Simulation summary

We ran LDA on chalcopyrite CuGaTe2 (I-42d) and found that its volume of the unit cell (Z = 4) is 414.6 Å³ and its volume per atom is 25.91 Å³. When the hafnium tin carbide Hf5Sn2C3 (R-3m) is calculated with r2SCAN, the volume of the unit cell (hexagonal axes) is 490.5 Å³ and the number of atoms in the cell is 30. When D022 NbAl3 (I4/mmm) is calculated with LAK, the volume of the unit cell (Z = 2) is 128.0 Å³. We ran HSE06 on intermetallic Nb3TaRu4 (P4/mmm) and found that its volume of the unit cell is 125.5 Å³ and its number of formula units Z is 1. We ran PET-OMat-S (machine-learned potential) on HgIn (R-3m) and found that its volume of the unit cell (hexagonal axes) is 161.8 Å³ and its number of atoms in the cell is 6. We ran r2SCAN on intermetallic YPt2Al2 (P4/nmm) and found that its volume of the unit cell is 181.8 Å³ and its number of formula units Z is 2. We ran r2SCAN on La2Rh4As3P (P-4m2) and found that its volume of the unit cell is 182.4 Å³ and its number of formula units Z is 1. We ran HSE06 on HfGeO4 (C2/m) and found that its volume of the unit cell (24 atoms) is 307.7 Å³. We ran r2SCAN on Cr2Co21B6 (Fm-3m) and found that its volume of the unit cell is 1122 Å³ and its number of atoms in the cell is 116. When CdCoAs2O7 (C2/c) is calculated with PBE+U, the volume of the unit cell is 688.6 Å³ and the number of formula units Z is 4. When Ba4Li3AgP4 (Imm2) is calculated with MACE-MPA-0 (machine-learned potential), the volume of the unit cell is 617.3 Å³ and the number of formula units Z is 2. When simple cubic Sb is calculated with WC, the volume of the unit cell is 29.10 Å³ and the number of atoms in the cell is 1. We ran LDA on Si5GeC2 (P-42m) and found that its volume of the unit cell is 114.8 Å³ and its number of formula units Z is 1. We ran r2SCAN on ThRh2 (P63/mmc) and found that its volume of the unit cell is 113.6 Å³, its number of formula units Z is 2 and its volume per atom is 18.93 Å³. We ran PBEsol on the barium gallium niobium oxide Ba2GaNbO6 (Fm-3m) and found that its volume of the unit cell is 517.1 Å³ and its number of formula units Z is 4. When intermetallic MoCo4Pt (F-43m) is calculated with EAM (force field), the volume of the unit cell is 302.0 Å³ and the number of atoms in the cell is 24. When intermetallic Lu4Co4Al3 (Pm) is calculated with r2SCAN, the volume of the unit cell (Z = 1) is 196.6 Å³. We ran PBE+U on the zinc iron oxide ZnFeO2 (Pna21) and found that its volume of the unit cell is 202.6 Å³, its number of formula units Z is 4 and its volume per atom is 12.66 Å³. We ran r2SCAN on the strontium aluminum titanium oxide Sr2Al2TiO7 (P-421m) and found that its volume of the unit cell (24 atoms) is 342.0 Å³. When the scandium molybdenum tin nitride Sc3MoSn2N2 (P3m1) is calculated with MACE-MPA-0 (machine-learned potential), the volume of the unit cell (8 atoms) is 132.0 Å³. When Sr6ZnGa (Cmmm) is calculated with LDA, the volume of the unit cell (Z = 2) is 579.0 Å³. We ran PBE on In4PAs3 (Amm2) and found that its volume of the unit cell is 457.7 Å³, its number of formula units Z is 2 and its volume per atom is 28.61 Å³. When intermetallic BaY2Mg9 (R-3m) is calculated with r2SCAN, the volume of the unit cell (hexagonal axes, Z = 3) is 990.4 Å³. We ran r2SCAN on the titanium tantalum nitride Ti3TaN (Pm-3m) and found that its volume of the unit cell (Z = 1) is 72.20 Å³. When D022 VNi3 is calculated with PET-OMat-S (machine-learned potential), the volume of the unit cell (Z = 2) is 89.33 Å³. When the zinc indium selenide ZnIn2Se4 (P21/m) is calculated with HSE06+D3, the volume of the unit cell (14 atoms) is 356.6 Å³. When Ca2Co2CSi (C2/m) is calculated with HSE06, the volume of the unit cell (12 atoms) is 201.2 Å³. When CoNi12Au3 (P4/mmm) is calculated with PET-OMat-S (machine-learned potential), the volume of the unit cell is 194.0 Å³ and the number of atoms in the cell is 16. We ran PBE on Ga3PSb2 (I-4m2) and found that its volume of the unit cell (12 atoms) is 320.9 Å³. When intermetallic NbWFe4 (P63mc) is calculated with PBEsol, the volume of the unit cell (12 atoms) is 145.1 Å³. We ran r2SCAN on the calcium magnesium cadmium arsenide CaMgCdAs2 (P3m1) and found that its volume of the unit cell is 118.6 Å³ and its number of atoms in the cell is 5. We ran r2SCAN+rVV10 on Ba4PdTeI2 (P2/m) and found that its volume of the unit cell is 334.6 Å³, its number of formula units Z is 1 and its volume per atom is 41.82 Å³.